Compound & Space group & Theory & Result \\
\hline
orthorhombic W-Ag compound W3Ag & Cmmm & SevenNet-0 (machine-learned potential) & conventional cell volume 128.8 Å³; number of formula units Z 2; volume per atom 16.10 Å³ \\
Sc2Ge2O7 & Fd-3m & HSE06 & volume of the conventional unit cell 881.8 Å³; number of atoms in the cell 88 \\
cubic Ta-Ni-In compound TaNi2In & Fm-3m & SOGGA & unit cell volume (16 atoms) 225.3 Å³ \\
4H-SnS2 & - & r2SCAN+D3(BJ) & cell volume V 138.2 Å³; number of atoms in the cell 6 \\
MgZn2-type ScFe2 & - & vdW-DF2 & conventional cell volume (Z = 4) 177.0 Å³ \\
monoclinic zinc aluminum tin nitride (Zn3Al2Sn3N8) & Pc & r2SCAN+rVV10 & volume of the conventional unit cell 401.3 Å³; number of formula units Z 2; volume per atom 12.54 Å³ \\
cubic CsBrCl2 & Pa-3 & r²SCAN & volume of the unit cell (Z = 4) 623.8 Å³; volume per atom 38.99 Å³ \\
hexagonal calcium antimonide (CaSb) & P6_3/mmc & HSE06 & cell volume (4 atoms) 130.5 Å³ \\
LiPrO2 & I4/mcm & r²SCAN & unit cell volume (16 atoms) 190.2 Å³ \\
tetragonal Ba3BeN2O & P4/mmm & MS1 & cell volume V 145.2 Å³; number of formula units Z 1 \\
EuPd2Si2 & P4/nmm & PBEsol+U & unit cell volume 177.0 Å³; number of atoms in the cell 10 \\
H4P3O2Cl7 & P1 & r2SCAN+D4 & unit cell volume (16 atoms) 341.9 Å³ \\
CsRbHfCl6 & P-31c & r2SCAN+rVV10 & unit cell volume (18 atoms) 635.2 Å³ \\
Pb2AlTaO6 & Fm-3m & r²SCAN & unit cell volume (40 atoms) 483.8 Å³ \\
TiRu7 & Cmm2 & r2SCAN+SOC & conventional cell volume 219.5 Å³; number of formula units Z 2 \\
Ta2O5 & I4/mmm & PBEsol & volume of the unit cell 264.5 Å³; number of atoms in the cell 14 \\